Crystal & Space group & Functional & Result \\
\hline
ZrScAg8 & C2/m & DFT-PBEsol & unit cell volume (20 atoms) 350.9 Å³ \\
rhombohedral GaVF6 & R-3 & r2SCAN+U & unit-cell volume (hexagonal axes, Z = 3) 288.5 Å³ \\
trigonal RaBaTi2S6 & P3m1 & DFT-r2SCAN & cell volume V (Z = 1) 239.0 Å³ \\
rhombohedral AuAsO2 & R-3m & MACE-MPA-0 (machine-learned potential) & conventional cell volume (hexagonal axes) 181.5 Å³; number of formula units Z 3 \\
trigonal Ta2HfMoP4 & P3m1 & PET-MAD-S 1.6 (machine-learned potential) & cell volume (8 atoms) 126.8 Å³; volume per atom 15.85 Å³ \\
Ag2HgGeTeSe3 & Cm & r2SCAN+rVV10 & unit cell volume 433.9 Å³; number of atoms in the cell 16 \\
monoclinic Ca3PdNi & P2_1/m & DFT-PBEsol & cell volume V (Z = 2) 241.1 Å³ \\
Pt3ZrTeSe7 & P3m1 & rev-vdW-DF2 & unit cell volume 270.0 Å³; number of formula units Z 1 \\
orthorhombic HfVO4 & Cmmm & CHGNet 0.3.0 (machine-learned potential) & unit cell volume (Z = 2) 137.8 Å³ \\
orthorhombic Li2HgSiSe4 & Aem2 & DFT-PBEsol & unit cell volume 765.0 Å³; number of formula units Z 4 \\
trigonal KYCu2Sb2 & P-3m1 & r2SCAN+rVV10 & unit cell volume 150.7 Å³; number of formula units Z 1 \\
monoclinic HfVSe4 & C2/m & PBE+D3(BJ) & unit cell volume (Z = 2) 259.6 Å³ \\